Calculated properties

| formula | symmetry | theory | result |
|---|---|---|---|
| C2/m CuAl(11-2) on I4/mmm WSi2(101) | - | r2SCAN+rVV10 | work of separation 2.78 J/m²; shortest distance across 2.30 Å; contact potential -0.76 eV |
| rhombohedral Sr₃ScRhO₆ | No. 167 | r²SCAN | distance to the next valence band 0.09 eV |